Calculated properties

crystal & space group & method & magnetic moment [μB/formula unit] \\
\hline
rhombohedral MnCdO$_{2}$ & #166 & r2SCAN+U & 0.00 \\